| Formula | Symmetry | System | Theory | Remark | Result |
|---|---|---|---|---|---|
| UCuK₂Cl₈ | P2/m, no. 10 | - | HSE | - | maximum magnitude of the atomic-sphere moment μ(U) 1.09 Bohr magnetons |
| EuIr4B4 | P42/n | - | r²SCAN | - | d ln μ/d ln V of the magnetic moment μ 0.06; bulk modulus of elasticity 234 GPa |
| CsCdP3O9 | Pnma | C on O's site, site 4c at 0.29 0.25 0.32 | r²SCAN with HSE06 band edges | - | ZPL energy for electron capture by the 0 charge state 3.54 eV; structural relaxation energy after a defect of charge 0 captures an electron 1.05 eV; ⟨ħω⟩ (e⁻ capture, initial q = 0) 81 meV; classical activation energy for non-radiative electron capture by a centre of charge 0 1.48 eV; vertical emission energy for radiative electron capture by the 0 state 2.49 eV; photoluminescence linewidth at 300 K for recombination of a conduction-band electron with the defect in charge state 0 0.72 eV |
| Fe₂Cs₃F₉ | P6₃/mmc, no. 194 | at 300 K | r²SCAN+U | - | lattice component of thermal conductivity (κ_l) 0.87 W/(m·K); lattice thermal conductivity κ_pure of isotopically pure material 0.87 W/(m·K); lattice thermal conductivity κ_L for 100 nm grains 0.78 W/(m·K); lattice thermal diffusivity 0.44 mm²/s; volumetric heat capacity at constant volume 1.99 MJ/(m³ K); C_v-weighted anharmonic phonon linewidth as % of frequency 6.1 |
| Zn₄CoY₅ | P4/mmm, no. 123 | - | r²SCAN | metallic, and in good metals electrons carry most of the heat | bulk/shear modulus ratio 1.73; longitudinal sound velocity 4.54 km/s; transverse speed of sound 2.59 km/s; average sound speed v_avg 2.88 km/s; Debye characteristic temperature 306 K; glass limit of κ_lat 0.69 W/(m·K) |
| UGe3S6 | P21/m | - | r²SCAN+rVV10 | - | m(U) 1.90 Bohr magnetons |
| Cd₃Ag₂P₁₀ | R3m, no. 160 | V_Cd center | r²SCAN with HSE06 band edges | further charges may be stable | zero-phonon line for hole capture in charge state -2 0.84 eV; relaxation energy for hole capture in charge state -2 0.15 eV; avg. phonon energy (h⁺ capture at q = -2) 19 meV; lower bound on the Huang–Rhys factor S for hole capture in charge state -2 7.7; classical activation energy for non-radiative capture of a hole by the defect with charge -2 0.83 eV; PL peak position for radiative hole capture by the -2 charge state 0.70 eV |
| AlN(112̄0) with a HfC(100) overlayer | - | - | r²SCAN+rVV10 | this method failed a lab check: work of separation | work of separation per unit area 1.28 J/m2 |
| Cmcm TaB(010) on Pnma SrZrO3(001) | - | - | r²SCAN+rVV10 with HSE06 band edges | this method failed a lab check: a barrier's change between two metals on one substrate | n-type SBH 1.28 eV; p-type SBH 4.02 eV |
| Th₂S₃ | Pnma, no. 62 | - | r²SCAN | - | bulk modulus K 99 GPa |
| Zn₃Ba₂ | R3̄m, no. 166 | - | r²SCAN | - | net magnetic moment μ 0.00 Bohr magnetons per atom |
| ordered PbSnSeTe₀.₅S₀.₅ | Cm, no. 8 | -0.8% uniaxial strain along [010] | r²SCAN | doubtful: the cells may differ in a second way, such as a distortion that only some of them made, so their differences needn't come from the stated change; without LO-TO splitting | ω_max(Γ) 178 1/cm |
| SnO | Pmn2₁, no. 31 | holes | r²SCAN + spin-orbit coupling | - | absolute Seebeck coefficient S(T = 300 K) at doping level N = 1e+18 cm⁻³ 544 μV K⁻¹; absolute Seebeck coefficient S(T = 300 K) at doping level N = 1e+19 cm⁻³ 347 μV K⁻¹; absolute Seebeck coefficient S(T = 300 K) at doping level N = 1e+20 cm⁻³ 159 μV K⁻¹; absolute Seebeck coefficient S(T = 300 K) at doping level N = 1e+21 cm⁻³ 41 μV K⁻¹ |
| ordered MgS₀.₂₅Se₀.₇₅ | Pmm2, no. 25 | - | HSE | - | calculated minimum direct band gap 3.655 eV; Hill-averaged shear modulus G_H 18.32 GPa; modulus of elasticity (Hill average) 49.11 GPa; Poisson's ratio (Voigt–Reuss–Hill average) 0.340; polycrystalline longitudinal sound velocity 5.030 km/s; isotropic aggregate V_S 2.474 km/s |
| Er₂LaNa₃S₆ | C2/m, no. 12 | - | r²SCAN | 4f levels left out | E above hull 10 meV per atom; calculated density 4.37 g/cm³ |
| Al₅Co₂Ru₃ | P4/mmm, no. 123 | - | GGA-PBEsol | doubtful: the k-mesh, or the interpolation on it, may be too coarse | electronic DOS in a window of about ±0.2 eV centered on the Fermi energy 0.651 states/eV per atom |